DFT results

According to rVV10, CH3GeNO (space group Pnma) has a unit cell volume (28 atoms) of 349.1 Å³.

According to PBEsol, rhombohedral LiHTaNbO6 (space group No. 146) has a unit cell volume (hexagonal axes) of 285.9 Å³, a number of formula units Z of 3 and a volume per atom of 9.529 Å³.

According to r2SCAN, rhombohedral Ca2Ni9Zn8 (space group No. 166) has a unit cell volume (hexagonal axes) of 775.8 Å³, a number of atoms in the cell of 57 and a volume per atom of 13.61 Å³.

At the PBEsol level, Zn3In (space group I4/mmm) shows a unit cell volume of 269.8 Å³, a number of formula units Z of 4 and a volume per atom of 16.86 Å³.

According to PBE, orthorhombic CeRuGa2 (space group No. 63) has a unit cell volume of 302.1 Å³, a number of atoms in the cell of 16 and a volume per atom of 18.88 Å³.

According to PET-OMat-S (machine-learned potential), cubic Rh7Ga (space group No. 225) has a unit cell volume of 449.5 Å³, a number of atoms in the cell of 32 and a volume per atom of 14.05 Å³.

At the r2SCAN level, cubic Y3GaC (space group No. 221) shows a unit cell volume (5 atoms) of 114.5 Å³ and a volume per atom of 22.90 Å³.

According to r2SCAN, triclinic Ba3EuF10 (space group No. 2) has a unit cell volume of 929.6 Å³ and a number of formula units Z of 4.

According to HSE06, orthorhombic K2SiO3 (space group No. 63) has a unit cell volume (Z = 4) of 402.2 Å³.

According to r²SCAN+rVV10, Ba3Ca3As2P4 (space group P-62m) has a unit cell volume (Z = 1) of 350.8 Å³ and a volume per atom of 29.23 Å³.

At the r2SCAN level, orthorhombic Cs2ZnO2 (space group No. 72) shows a unit cell volume (20 atoms) of 453.2 Å³.

At the r2SCAN level, wurtzite MgSe shows a unit cell volume of 104.7 Å³ and a number of formula units Z of 2.

At the r2SCAN level, monoclinic Cu2CdPbS3Te (space group No. 8) shows a unit cell volume (16 atoms) of 386.1 Å³.

At the r²SCAN+rVV10 level, trirutile LiFe2F6 (space group No. 136) shows a unit cell volume of 194.2 Å³, a number of atoms in the cell of 18 and a volume per atom of 10.79 Å³.

At the PBEsol level, orthorhombic Lu3In5 (space group No. 65) shows a unit cell volume of 376.7 Å³ and a number of atoms in the cell of 16.

At the MACE-MPA-0 (machine-learned potential) level, orthorhombic HfRh3In2 (space group No. 65) (remark: doubtful: it relaxed to a cell whose proportions differ from the given one's by over 8%) shows a unit cell volume of 408.6 Å³ and a number of formula units Z of 4.

According to LDA, wolframite-type ScNbO4 (space group P2/c) has a unit cell volume of 133.0 Å³, a number of formula units Z of 2 and a volume per atom of 11.09 Å³.

At the r²SCAN+rVV10 level, tetragonal LiCa3MnMo3O16 (space group No. 81) shows a unit cell volume of 298.8 Å³ and a number of atoms in the cell of 24.

At the rev-vdW-DF2 level, rhombohedral GeSb2STe3 (space group No. 160) shows a unit cell volume (hexagonal axes) of 606.1 Å³ and a number of formula units Z of 3.

According to rev-vdW-DF2, monoclinic Sc2InGaS6 (space group No. 6) has a unit cell volume of 235.1 Å³ and a number of formula units Z of 1.

According to r2SCAN, CuAuB2Se4 (space group I-4) has a unit cell volume of 287.7 Å³, a number of formula units Z of 2 and a volume per atom of 17.98 Å³.

According to GFN1-xTB (tight binding), hexagonal B4N3As (space group No. 187) (remark: doubtful: it relaxed to a cell whose proportions differ from the given one's by over 8%) has a unit cell volume of 83.99 Å³ and a number of atoms in the cell of 8.

At the r²SCAN+rVV10 level, monoclinic Rb6Si2OS6 (space group No. 14) shows a unit cell volume of 852.6 Å³ and a number of atoms in the cell of 30.

According to SevenNet-l3i5 (machine-learned potential), BaIrF6 (space group R-3m) has a unit cell volume (hexagonal axes) of 372.4 Å³ and a number of formula units Z of 3.